According to DFT-r2SCAN, NbRhCa2O6 (space group P21/c) has a molar heat capacity at constant volume at 50 K of 21 J/(mol K), a molar heat capacity at constant volume at 100 K of 75 J/(mol K), a molar heat capacity at constant volume at 200 K of 155 J/(mol K), a molar heat capacity at constant volume at 298 K of 194 J/(mol K), a molar heat capacity at constant volume at 600 K of 232 J/(mol K) and a molar heat capacity at constant volume at 1000 K of 243 J/(mol K).
At the r²SCAN+rVV10 level, Mg3LaSb3 (space group R-3) shows a molar heat capacity at constant volume at 50 K of 63.0 J/(mol K), a molar heat capacity at constant volume at 100 K of 118.3 J/(mol K), a molar heat capacity at constant volume at 200 K of 156.1 J/(mol K), a molar heat capacity at constant volume at 298 K of 165.9 J/(mol K), a molar heat capacity at constant volume at 600 K of 172.2 J/(mol K) and a molar heat capacity at constant volume at 1000 K of 173.6 J/(mol K).
At the r²SCAN+rVV10 level, Nd4S3Br6 (space group C2/c) shows a molar heat capacity at constant volume at 50 K of 138 J/(mol K), a molar heat capacity at constant volume at 100 K of 234 J/(mol K), a molar heat capacity at constant volume at 200 K of 294 J/(mol K), a molar heat capacity at constant volume at 298 K of 309 J/(mol K), a molar heat capacity at constant volume at 600 K of 321 J/(mol K) and a molar heat capacity at constant volume at 1000 K of 322 J/(mol K).
According to DFT-r2SCAN, CaBaLi2P2 (space group P-3m1) has a molar heat capacity at constant volume at 50 K of 34.8 J/(mol K), a molar heat capacity at constant volume at 100 K of 76.8 J/(mol K), a molar heat capacity at constant volume at 200 K of 118.8 J/(mol K), a molar heat capacity at constant volume at 298 K of 133.8 J/(mol K), a molar heat capacity at constant volume at 600 K of 145.2 J/(mol K) and a molar heat capacity at constant volume at 1000 K of 148.2 J/(mol K).
According to DFT-r2SCAN, Mn2MoP12 (space group C2/c) has a molar heat capacity at constant volume at 50 K of 16 J/(mol K), a molar heat capacity at constant volume at 100 K of 98 J/(mol K), a molar heat capacity at constant volume at 200 K of 238 J/(mol K), a molar heat capacity at constant volume at 298 K of 300 J/(mol K), a molar heat capacity at constant volume at 600 K of 354 J/(mol K) and a molar heat capacity at constant volume at 1000 K of 366 J/(mol K).
According to DFT-r2SCAN, Cs2Sn(IO3)6 (space group R-3) has a molar heat capacity at constant volume at 50 K of 165 J/(mol K), a molar heat capacity at constant volume at 100 K of 302 J/(mol K), a molar heat capacity at constant volume at 200 K of 451 J/(mol K), a molar heat capacity at constant volume at 298 K of 529 J/(mol K), a molar heat capacity at constant volume at 600 K of 624 J/(mol K) and a molar heat capacity at constant volume at 1000 K of 653 J/(mol K).
According to DFT-r2SCAN, Be2SrN2 (space group I4/mcm) has a molar heat capacity at constant volume at 50 K of 11.0 J/(mol K), a molar heat capacity at constant volume at 100 K of 30.5 J/(mol K), a molar heat capacity at constant volume at 200 K of 57.0 J/(mol K), a molar heat capacity at constant volume at 298 K of 77.5 J/(mol K), a molar heat capacity at constant volume at 600 K of 107.0 J/(mol K) and a molar heat capacity at constant volume at 1000 K of 117.5 J/(mol K).
According to DFT-r2SCAN, strontium hexahydroxocuprate(II) (Sr2Cu(OH)6) (space group P21/c) has a molar heat capacity at constant volume at 50 K of 40 J/(mol K), a molar heat capacity at constant volume at 100 K of 104 J/(mol K), a molar heat capacity at constant volume at 200 K of 182 J/(mol K), a molar heat capacity at constant volume at 298 K of 225 J/(mol K), a molar heat capacity at constant volume at 600 K of 286 J/(mol K) and a molar heat capacity at constant volume at 1000 K of 316 J/(mol K).
At the DFT-r2SCAN level, LaGeS3 (space group P21/c) shows a molar heat capacity at constant volume at 50 K of 35.0 J/(mol K), a molar heat capacity at constant volume at 100 K of 71.0 J/(mol K), a molar heat capacity at constant volume at 200 K of 103.0 J/(mol K), a molar heat capacity at constant volume at 298 K of 113.5 J/(mol K), a molar heat capacity at constant volume at 600 K of 121.5 J/(mol K) and a molar heat capacity at constant volume at 1000 K of 123.5 J/(mol K).
When MgTi2O5 (Cmcm) is measured, the heat capacity is 146.86 J/(mol K) (298 K, low-temperature calorimetry). At the DFT-r2SCAN level, magnesium dititanate (MgTi2O5) (space group Cmc21) shows a molar heat capacity at constant volume at 50 K of 12.0 J/(mol K), a molar heat capacity at constant volume at 100 K of 48.0 J/(mol K), a molar heat capacity at constant volume at 200 K of 110.4 J/(mol K), a molar heat capacity at constant volume at 298 K of 145.6 J/(mol K), a molar heat capacity at constant volume at 600 K of 182.4 J/(mol K) and a molar heat capacity at constant volume at 1000 K of 192.8 J/(mol K).
At the r²SCAN+rVV10 level, GaInMgSe4 (space group I-4) shows a molar heat capacity at constant volume at 50 K of 60.9 J/(mol K), a molar heat capacity at constant volume at 100 K of 112.7 J/(mol K), a molar heat capacity at constant volume at 200 K of 152.6 J/(mol K), a molar heat capacity at constant volume at 298 K of 163.8 J/(mol K), a molar heat capacity at constant volume at 600 K of 172.2 J/(mol K) and a molar heat capacity at constant volume at 1000 K of 173.6 J/(mol K).
At the r²SCAN+U level, MnNiCa3O6 (space group R-3c) shows a molar heat capacity at constant volume at 50 K of 21 J/(mol K), a molar heat capacity at constant volume at 100 K of 84 J/(mol K), a molar heat capacity at constant volume at 200 K of 175 J/(mol K), a molar heat capacity at constant volume at 298 K of 218 J/(mol K), a molar heat capacity at constant volume at 600 K of 257 J/(mol K) and a molar heat capacity at constant volume at 1000 K of 268 J/(mol K).
At the DFT-r2SCAN level, LaLuO3 (space group R-3) shows a molar heat capacity at constant volume at 50 K of 23.0 J/(mol K), a molar heat capacity at constant volume at 100 K of 52.0 J/(mol K), a molar heat capacity at constant volume at 200 K of 89.0 J/(mol K), a molar heat capacity at constant volume at 298 K of 105.0 J/(mol K), a molar heat capacity at constant volume at 600 K of 119.0 J/(mol K) and a molar heat capacity at constant volume at 1000 K of 122.5 J/(mol K).
According to r²SCAN+U, FeAs2O6 (space group C2/m) has a molar heat capacity at constant volume at 50 K of 14.4 J/(mol K), a molar heat capacity at constant volume at 100 K of 48.6 J/(mol K), a molar heat capacity at constant volume at 200 K of 111.6 J/(mol K), a molar heat capacity at constant volume at 298 K of 153.9 J/(mol K), a molar heat capacity at constant volume at 600 K of 201.6 J/(mol K) and a molar heat capacity at constant volume at 1000 K of 216.0 J/(mol K).
At the DFT-r2SCAN level, delafossite CuSmO2 shows a molar heat capacity at constant volume at 50 K of 23.6 J/(mol K), a molar heat capacity at constant volume at 100 K of 44.4 J/(mol K), a molar heat capacity at constant volume at 200 K of 70.0 J/(mol K), a molar heat capacity at constant volume at 298 K of 82.4 J/(mol K), a molar heat capacity at constant volume at 600 K of 94.4 J/(mol K) and a molar heat capacity at constant volume at 1000 K of 97.6 J/(mol K).
According to r²SCAN+U, SnCoTeO6 (space group P-31c) has a molar heat capacity at constant volume at 50 K of 22.5 J/(mol K), a molar heat capacity at constant volume at 100 K of 62.1 J/(mol K), a molar heat capacity at constant volume at 200 K of 126.0 J/(mol K), a molar heat capacity at constant volume at 298 K of 164.7 J/(mol K), a molar heat capacity at constant volume at 600 K of 206.1 J/(mol K) and a molar heat capacity at constant volume at 1000 K of 217.8 J/(mol K).
According to DFT-r2SCAN, MgAg2CaF6 (space group P21/c) has a molar heat capacity at constant volume at 50 K of 64 J/(mol K), a molar heat capacity at constant volume at 100 K of 127 J/(mol K), a molar heat capacity at constant volume at 200 K of 195 J/(mol K), a molar heat capacity at constant volume at 298 K of 221 J/(mol K), a molar heat capacity at constant volume at 600 K of 242 J/(mol K) and a molar heat capacity at constant volume at 1000 K of 247 J/(mol K).
According to r²SCAN+rVV10, BiAgK2 (space group Cmcm) has a molar heat capacity at constant volume at 50 K of 62.4 J/(mol K), a molar heat capacity at constant volume at 100 K of 86.8 J/(mol K), a molar heat capacity at constant volume at 200 K of 96.0 J/(mol K), a molar heat capacity at constant volume at 298 K of 98.0 J/(mol K), a molar heat capacity at constant volume at 600 K of 99.2 J/(mol K) and a molar heat capacity at constant volume at 1000 K of 99.6 J/(mol K).
At the DFT-r2SCAN level, 3R delafossite CuYO2 shows a molar heat capacity at constant volume at 50 K of 19.6 J/(mol K), a molar heat capacity at constant volume at 100 K of 40.4 J/(mol K), a molar heat capacity at constant volume at 200 K of 67.6 J/(mol K), a molar heat capacity at constant volume at 298 K of 80.8 J/(mol K), a molar heat capacity at constant volume at 600 K of 94.0 J/(mol K) and a molar heat capacity at constant volume at 1000 K of 97.6 J/(mol K).
At the DFT-r2SCAN level, GaBiCaB2O7 (space group Cmm2) shows a molar heat capacity at constant volume at 50 K of 29 J/(mol K), a molar heat capacity at constant volume at 100 K of 78 J/(mol K), a molar heat capacity at constant volume at 200 K of 151 J/(mol K), a molar heat capacity at constant volume at 298 K of 198 J/(mol K), a molar heat capacity at constant volume at 600 K of 263 J/(mol K) and a molar heat capacity at constant volume at 1000 K of 284 J/(mol K).
Experimentally, Be3Al2Si6O18 (P6/mcc) has a heat capacity of 452 J/(mol K) (beryl, 323 K). According to DFT-r2SCAN, Be3Al2Si6O18 (space group P6/mcc) has a molar heat capacity at constant volume at 50 K of 29 J/(mol K), a molar heat capacity at constant volume at 100 K of 119 J/(mol K), a molar heat capacity at constant volume at 200 K of 299 J/(mol K), a molar heat capacity at constant volume at 298 K of 426 J/(mol K), a molar heat capacity at constant volume at 600 K of 606 J/(mol K) and a molar heat capacity at constant volume at 1000 K of 676 J/(mol K).
At the r²SCAN+U level, FeMg2BiO6 (space group R3) shows a molar heat capacity at constant volume at 50 K of 18 J/(mol K), a molar heat capacity at constant volume at 100 K of 63 J/(mol K), a molar heat capacity at constant volume at 200 K of 147 J/(mol K), a molar heat capacity at constant volume at 298 K of 191 J/(mol K), a molar heat capacity at constant volume at 600 K of 232 J/(mol K) and a molar heat capacity at constant volume at 1000 K of 243 J/(mol K).
At the DFT-r2SCAN level, TaIrO4 (space group I41md) shows a molar heat capacity at constant volume at 50 K of 16.8 J/(mol K), a molar heat capacity at constant volume at 100 K of 44.4 J/(mol K), a molar heat capacity at constant volume at 200 K of 85.2 J/(mol K), a molar heat capacity at constant volume at 298 K of 109.2 J/(mol K), a molar heat capacity at constant volume at 600 K of 136.8 J/(mol K) and a molar heat capacity at constant volume at 1000 K of 144.6 J/(mol K).
At the r²SCAN+rVV10 level, GeAsTe (space group Pnna) shows a molar heat capacity at constant volume at 50 K of 29.1 J/(mol K), a molar heat capacity at constant volume at 100 K of 51.0 J/(mol K), a molar heat capacity at constant volume at 200 K of 66.6 J/(mol K), a molar heat capacity at constant volume at 298 K of 70.8 J/(mol K), a molar heat capacity at constant volume at 600 K of 73.8 J/(mol K) and a molar heat capacity at constant volume at 1000 K of 74.4 J/(mol K).
At the DFT-r2SCAN level, Bi2CuZr6 (space group P-62m) shows a molar heat capacity at constant volume at 50 K of 77.4 J/(mol K), a molar heat capacity at constant volume at 100 K of 160.2 J/(mol K), a molar heat capacity at constant volume at 200 K of 205.2 J/(mol K), a molar heat capacity at constant volume at 298 K of 215.1 J/(mol K), a molar heat capacity at constant volume at 600 K of 222.3 J/(mol K) and a molar heat capacity at constant volume at 1000 K of 223.2 J/(mol K).
According to DFT-r2SCAN, Nb4CaO11 (space group P6322) has a molar heat capacity at constant volume at 50 K of 42 J/(mol K), a molar heat capacity at constant volume at 100 K of 122 J/(mol K), a molar heat capacity at constant volume at 200 K of 240 J/(mol K), a molar heat capacity at constant volume at 298 K of 302 J/(mol K), a molar heat capacity at constant volume at 600 K of 368 J/(mol K) and a molar heat capacity at constant volume at 1000 K of 387 J/(mol K).
At the DFT-r2SCAN level, Fe2TiSi (space group Fm-3m) shows a molar heat capacity at constant volume at 50 K of 4.0 J/(mol K), a molar heat capacity at constant volume at 100 K of 28.8 J/(mol K), a molar heat capacity at constant volume at 200 K of 68.8 J/(mol K), a molar heat capacity at constant volume at 298 K of 83.6 J/(mol K), a molar heat capacity at constant volume at 600 K of 95.6 J/(mol K) and a molar heat capacity at constant volume at 1000 K of 98.0 J/(mol K).
At the DFT-r2SCAN level, Al2Cs3F9 (space group P63/mmc) shows a molar heat capacity at constant volume at 50 K of 95 J/(mol K), a molar heat capacity at constant volume at 100 K of 167 J/(mol K), a molar heat capacity at constant volume at 200 K of 251 J/(mol K), a molar heat capacity at constant volume at 298 K of 291 J/(mol K), a molar heat capacity at constant volume at 600 K of 332 J/(mol K) and a molar heat capacity at constant volume at 1000 K of 343 J/(mol K).
At the r²SCAN+U level, CrGaSbO6 (space group P42nm) shows a molar heat capacity at constant volume at 50 K of 12.6 J/(mol K), a molar heat capacity at constant volume at 100 K of 51.3 J/(mol K), a molar heat capacity at constant volume at 200 K of 120.6 J/(mol K), a molar heat capacity at constant volume at 298 K of 161.1 J/(mol K), a molar heat capacity at constant volume at 600 K of 204.3 J/(mol K) and a molar heat capacity at constant volume at 1000 K of 216.9 J/(mol K).
At the r²SCAN+rVV10 level, C2H6N4O (space group P21/c) shows a molar heat capacity at constant volume at 50 K of 29 J/(mol K), a molar heat capacity at constant volume at 100 K of 62 J/(mol K), a molar heat capacity at constant volume at 200 K of 107 J/(mol K), a molar heat capacity at constant volume at 298 K of 136 J/(mol K), a molar heat capacity at constant volume at 600 K of 200 J/(mol K) and a molar heat capacity at constant volume at 1000 K of 247 J/(mol K).
According to DFT-r2SCAN, RuCa2SbO6 (space group P21/c) has a molar heat capacity at constant volume at 50 K of 21 J/(mol K), a molar heat capacity at constant volume at 100 K of 75 J/(mol K), a molar heat capacity at constant volume at 200 K of 155 J/(mol K), a molar heat capacity at constant volume at 298 K of 195 J/(mol K), a molar heat capacity at constant volume at 600 K of 233 J/(mol K) and a molar heat capacity at constant volume at 1000 K of 243 J/(mol K).
According to DFT-r2SCAN, Tb2GeB2O8 (space group Pbcn) has a molar heat capacity at constant volume at 50 K of 30 J/(mol K), a molar heat capacity at constant volume at 100 K of 78 J/(mol K), a molar heat capacity at constant volume at 200 K of 153 J/(mol K), a molar heat capacity at constant volume at 298 K of 207 J/(mol K), a molar heat capacity at constant volume at 600 K of 281 J/(mol K) and a molar heat capacity at constant volume at 1000 K of 307 J/(mol K).